DFT results

DFT (r2SCAN) gives RbCu₂VS₄ (space group Ama2, orthorhombic) a frequency of the strongest Raman-active phonon of 401 1/cm, an area fraction of the most intense Raman line in per cent of 35, an absolute Raman scattering efficiency of the strongest line of 1800 ×10⁻⁹ per cm per sr, a Raman scattering efficiency integrated over the whole spectrum of 5100 ×10⁻⁹ per cm per sr and a ⟨ε∞⟩ of 5.40.

DFT (r2SCAN) predicts that BaAg₂SiSeS₃ (space group P1, triclinic) has a frequency of the strongest Raman-active phonon of 338 1/cm, an area fraction of the most intense Raman line in per cent of 28, an absolute Raman scattering efficiency of the strongest line of 650 ×10⁻⁹ per cm per sr, a Raman scattering efficiency integrated over the whole spectrum of 2300 ×10⁻⁹ per cm per sr and a ⟨ε∞⟩ of 5.81.

r2SCAN+rVV10 and r2SCAN predicts that K2SmP2S7 (space group C2) has a frequency of the strongest Raman-active phonon of 427 1/cm, an area fraction of the most intense Raman line in per cent of 16, an absolute Raman scattering efficiency of the strongest line of 350 ×10⁻⁹ per cm per sr, a Raman scattering efficiency integrated over the whole spectrum of 2100 ×10⁻⁹ per cm per sr and a ⟨ε∞⟩ of 4.11.

DFT (r2SCAN) predicts that cesium iodate (space group Pmn2₁, orthorhombic) has a frequency of the strongest Raman-active phonon of 768 1/cm, an area fraction of the most intense Raman line in per cent of 44, an absolute Raman scattering efficiency of the strongest line of 690 ×10⁻⁹ per cm per sr, a Raman scattering efficiency integrated over the whole spectrum of 1600 ×10⁻⁹ per cm per sr and a ⟨ε∞⟩ of 3.19.

DFT (r2SCAN) predicts that copper(I) phosphate (space group P3̄m1, trigonal) has a frequency of the strongest Raman-active phonon of 78 1/cm, an area fraction of the most intense Raman line in per cent of 36, an absolute Raman scattering efficiency of the strongest line of 720 ×10⁻⁹ per cm per sr, a Raman scattering efficiency integrated over the whole spectrum of 2000 ×10⁻⁹ per cm per sr and a ⟨ε∞⟩ of 4.66.

DFT (r2SCAN) gives Li₂VO₂(PO₄) (space group Pna2₁, orthorhombic) a frequency of the strongest Raman-active phonon of 977 1/cm, an area fraction of the most intense Raman line in per cent of 19, an absolute Raman scattering efficiency of the strongest line of 150 ×10⁻⁹ per cm per sr, a Raman scattering efficiency integrated over the whole spectrum of 800 ×10⁻⁹ per cm per sr and a ⟨ε∞⟩ of 3.26.

DFT (r2SCAN) predicts that CASN (space group P2₁, monoclinic) has a frequency of the strongest Raman-active phonon of 318 1/cm, an area fraction of the most intense Raman line in per cent of 17, an absolute Raman scattering efficiency of the strongest line of 16 ×10⁻⁹ per cm per sr, a Raman scattering efficiency integrated over the whole spectrum of 97 ×10⁻⁹ per cm per sr and a ⟨ε∞⟩ of 4.40.

DFT (r2SCAN) predicts that lithium trisilicate (space group Pbcm, orthorhombic) has a frequency of the strongest Raman-active phonon of 391 1/cm, an area fraction of the most intense Raman line in per cent of 19, an absolute Raman scattering efficiency of the strongest line of 13 ×10⁻⁹ per cm per sr, a Raman scattering efficiency integrated over the whole spectrum of 66 ×10⁻⁹ per cm per sr and a ⟨ε∞⟩ of 2.36.

DFT (r2SCAN) predicts that NaCu2NbS4 (space group Ama2) has a frequency of the strongest Raman-active phonon of 401 1/cm, an area fraction of the most intense Raman line in per cent of 17, an absolute Raman scattering efficiency of the strongest line of 540 ×10⁻⁹ per cm per sr, a Raman scattering efficiency integrated over the whole spectrum of 3100 ×10⁻⁹ per cm per sr and a ⟨ε∞⟩ of 4.80.